r²SCAN with HSE06 band edges predicts that interstitial magnesium in sodalite-type Mg4P6N12S (at the defect's most favorable μ limit) (remark: further charges may be stable) has a formation energy with Fermi level at valence band top (charge +2) of -3.36 eV, a formation energy with Fermi level at valence band top (charge +1) of 1.24 eV and a formation energy with Fermi level at valence band top (charge 0) of 6.30 eV.

r²SCAN+rVV10 with HSE06 band edges predicts that a magnesium dopant on an yttrium site in BaYAgSe3 (Cmcm, No. 63) (at the defect's most favorable μ limit) has a formation energy with Fermi level at valence band top (charge 0) of 1.10 eV and a formation energy with Fermi level at valence band top (charge -1) of 1.13 eV.

r²SCAN with HSE06 band edges predicts that chlorine on the oxygen site in Pb2NbO2(SeO3)2Cl (P2_1, No. 4) (2a site, fractional coordinates 0.33, 0.51, 0.76, growth limit where the defect forms most readily) has a formation energy with Fermi level at valence band top (charge -1) of 4.42 eV.

r²SCAN+rVV10 with HSE06 band edges predicts that indium on the arsenic site in InAsS3 (Cmc2_1, No. 36) (at the defect's most favorable μ limit) (remark: further charges may be stable; Its formation energy is below zero at every Fermi level, so either the crystal takes up this defect in bulk, or a competing phase that would limit it isn't listed) has a formation energy with Fermi level at valence band top (charge 0) of -0.15 eV, a formation energy with Fermi level at valence band top (charge -1) of 1.52 eV and a formation energy with Fermi level at valence band top (charge -2) of 1.98 eV.

r²SCAN with HSE06 band edges predicts that a magnesium dopant on a sodium site in Na2Ga2GeO6 (C2/m, No. 12) (at the defect's most favorable μ limit) (remark: further charges may be stable) has a formation energy with Fermi level at valence band top (charge +1) of -1.96 eV and a formation energy with Fermi level at valence band top (charge -1) of 8.44 eV.

r²SCAN with HSE06 band edges predicts that a fluorine dopant on a chlorine site in Hg2P3Cl (C2/c, No. 15) (at the defect's most favorable μ limit) has a formation energy with Fermi level at valence band top (charge 0) of 0.69 eV, a formation energy with Fermi level at valence band top (charge -1) of 2.72 eV and a formation energy with Fermi level at valence band top (charge -2) of 4.16 eV.

r²SCAN with HSE06 band edges predicts that a silicon dopant on a nitrogen site in GaN (at the defect's most favorable μ limit) has a formation energy with Fermi level at valence band top (charge +3) of 3.60 eV, a formation energy with Fermi level at valence band top (charge +2) of 4.17 eV, a formation energy with Fermi level at valence band top (charge +1) of 4.89 eV, a formation energy with Fermi level at valence band top (charge 0) of 6.15 eV and a formation energy with Fermi level at valence band top (charge -1) of 7.97 eV.